With r2SCAN+rVV10, we obtain for triclinic FSe (space group P1, triclinic) an energy above hull of 60 meV/atom, a cohesive energy of 2.88 eV/atom and a density of 3.74 g/cm³.

Calculations on C18H14N2O3 (space group P-1) with r2SCAN+rVV10 shifted to the HSE06 gap yield a refractive index at 589 nm (at 35° from c) of 1.54, a refractive index at 589 nm (at 45° from a) of 2.05 and a refractive index at 589 nm (at 43° from b) of 2.32.

Calculations on hexagonal Au$_2$In$_3$PdY$_3$ (space group P$\bar{6}$2m, hexagonal) with r²SCAN yield a field gradient Vzz (In) of -3.21 ×10²¹ V/m², a field gradient's asymmetry (In) of 0.25, a quadrupole coupling size (In) of 59.8 MHz and a highest NQR line (In) of 9.92 MHz.

With r²SCAN, we obtain for monoclinic B$_2$CMg$_2$ (space group C2/m, monoclinic) a density of states within about 0.4 eV of the Fermi level of 0.141 states/eV per atom, a shear modulus (Hill average) of 24.49 GPa, a Young's modulus (Hill average) of 66.53 GPa, a highest zone-centre vibration of the computed cell of 1538 cm⁻¹, a Poisson's ratio (Hill average) of 0.358 and a longitudinal speed of sound in a polycrystal of 7.322 km/s.

Calculations on FeRhIrZn (space group F-43m) with r²SCAN yield a mean Bader charge (Fe) of 0.81 e, a mean Bader charge (Rh) of -0.43 e, a mean Bader charge (Ir) of -0.88 e and a mean Bader charge (Zn) of 0.50 e.

With r2SCAN+rVV10, we obtain for triclinic Ag$_2$BaBr$_8$Ce (space group P$\bar{1}$, triclinic) an energy above hull of 67 meV/atom, a cohesive energy of 3.52 eV/atom and a density of 4.81 g/cm³.

Calculations on Cmcm CrB(010) on P-4m2 AlInAs2(001) [zincblende (100)] with r2SCAN+rVV10 (remark: this method failed a lab check: work of separation) yield a work of separation of 2.21 J/m².

Calculations on tetragonal Al$_3$LaMg (space group I$\bar{4}$m2, tetragonal) with r²SCAN yield a states at the Fermi level of 0.38 per eV per atom.

Calculations on tetragonal Ge$_5$La$_8$P (space group I$\bar{4}$, tetragonal) with r²SCAN yield a resistivity times mean free path along worst axis of 64.6 ×10⁻¹⁶ Ω m².

With r²SCAN, we obtain for rhombohedral Ca$_3$CuPd$_8$ (space group R3m, rhombohedral) a formation energy of -0.51 eV/atom.

Calculations on orthorhombic AgBHg$_2$S$_4$ (120) (space group Pmn2$_1$, orthorhombic) with r²SCAN yield a surface energy of 0.21 J/m2.

Calculations on PbYbF5 (space group C2/c) with r²SCAN yield a hole mass (at 4° from [101]) of 45 m_e and a hole mass (at 12° from [10−1]) of 48 m_e.

With HSE06, we obtain for orthorhombic Au$_2$BaSe$_4$Si (space group I222, orthorhombic) a volume of 28.2 Å³/atom.

Calculations on BaMgCo2F8 (space group P-1) with r2SCAN+U yield a Neel temperature of 5.8 K, a mean field temperature of 16 K, a Curie Weiss temperature of 6.2 K, a magnon bandwidth of 4.6 meV, a fastest magnon speed of 0.58 km/s and a slowest magnon speed of 0.19 km/s.

With r2SCAN+rVV10, we obtain for the Pd(110)/1L-WSSe (S side down) junction a unrelaxed work of separation of 1.54 J/m², a spacing of 2.16 Å and a work function of the contact of 4.81 eV.

With r²SCAN, we obtain for orthorhombic Ho$_2$Ni$_2$Pb (space group Cmmm, orthorhombic) a shear modulus of 30.3 GPa, a Young's modulus of 81.3 GPa, a Poisson ratio of 0.34, a density of 10.7 g/cm³, a hydrostatic bulk modulus of 84.4 GPa and a universal anisotropy index of 2.0.

Calculations on monoclinic Na$_2$O$_6$SnTe (space group P2$_1$/c, monoclinic) (at 300 K) with r²SCAN yield a frequency below which heat is carried (50%) of 79 cm-1 and a frequency below which heat is carried (90%) of 223 cm-1.

With r2SCAN+rVV10, we obtain for triclinic C$_{18}$H$_{20}$CuN$_4$O$_6$ (space group P$\bar{1}$, triclinic) a vibrational free energy (50 K) of 209 meV/atom, a vibrational free energy (100 K) of 208 meV/atom, a vibrational free energy (200 K) of 202 meV/atom, a vibrational free energy (298 K) of 194 meV/atom, a vibrational free energy (600 K) of 148 meV/atom and a vibrational free energy (1000 K) of 52 meV/atom.

With PET-OMAD-S (machine-learned potential), we obtain for a neutral Zn interstitial in Pt4AuZn10 (space group C2/m) (45-atom cell, from the pure elements) a formation energy of -1.05 eV.

With r²SCAN, we obtain for tetragonal Co$_2$GeRuSi$_2$ (space group P4mm, tetragonal) a lowest optical phonon at the zone centre (negative if imaginary) of 106.2 cm⁻¹.

With r2SCAN+SOC, we obtain for tetragonal FePt$_2$Zn (space group I4/mmm, tetragonal) an orbital moments (spins along c, Zn) of -0.002 μB and an orbital moments (spins along a, Zn) of 0.000 μB.

With r²SCAN, we obtain for tetragonal CuGaMg$_2$S$_4$ (001) (space group I$\bar{4}$2m, tetragonal) (terminated by a half layer of Mg, with 2 S beneath, from the bulk band edges) a surface electron affinity of 4.50 eV.

Calculations on monoclinic CsSe$_2$V (001) (space group C2/c, monoclinic) (5.3 Å film) with HSE06 yield a surface ionization energy of 5.13 eV.

Calculations on MgPuF5 (space group C2/c) with r²SCAN yield an energy above hull of 93 meV/atom, a cohesive energy of 5.28 eV/atom, a density of 5.63 g/cm³ and a formation energy with spin-orbit coupling of -3.925 eV/atom.

Calculations on rhombohedral K$_3$PS$_3$ (space group R3m, rhombohedral) with HSE06 yield a calculated smallest direct gap of 3.876 eV.

Calculations on tetragonal ordered Ga$_{0.5}$Al$_{0.5}$Sb (space group P$\bar{4}$m2, tetragonal) with r2SCAN+rVV10 yield a rms displacement at 298 K (Ga, c) of 0.108 Å, a rms displacement at 298 K (Ga, perpendicular to c) of 0.106 Å, a rms displacement at 298 K (Al, c) of 0.104 Å, a rms displacement at 298 K (Al, perpendicular to c) of 0.106 Å, a rms displacement at 298 K (Sb, c) of 0.098 Å and a rms displacement at 298 K (Sb, perpendicular to c) of 0.099 Å.

Calculations on ZrCoSn (space group P-62m) with r²SCAN yield an elastic constant (C11) of 243 GPa, an elastic constant (C12) of 78.6 GPa, an elastic constant (C13) of 111 GPa, an elastic constant (C33) of 183 GPa and an elastic constant (C44) of 103 GPa.

Calculations on monoclinic C$_6$H$_8$Mn$_3$O$_{10}$P$_2$ (space group P2$_1$/c, monoclinic) with r2SCAN+rVV10 yield an energy above hull of 125 meV/atom, a cohesive energy of 5.02 eV/atom and a density of 2.31 g/cm³.

Calculations on cubic AuNbNi$_4$ (space group F$\bar{4}$3m, cubic) with r²SCAN yield an elastic constant (C11) of 347 GPa, an elastic constant (C12) of 172 GPa and an elastic constant (C44) of 115 GPa.

Calculations on a Sb dopant on a Sn site (Sb$_\text{Sn}$) in cubic barium tin oxide (in the growth that favours it most) with r2SCAN with HSE06 band edges (remark: further charges may be stable; Its formation energy is below zero at every Fermi level, so either the crystal takes up this defect in bulk, or a competing phase that would limit it isn't listed) yield a formation energy with Fermi level in mid gap of -1.69 eV.

Calculations on trigonal Cl$_6$InRbSr (space group P$\bar{3}$1c, trigonal) with r2SCAN+rVV10 yield a mean Bader charge (Rb) of 0.88 e, a mean Bader charge (Sr) of 1.64 e, a mean Bader charge (In) of 1.76 e and a mean Bader charge (Cl) of -0.71 e.

With PBE0-1/3+SOC, we obtain for orthorhombic FH$_2$Li$_3$ (space group Immm, orthorhombic) a calculated band gap of 6.98 eV.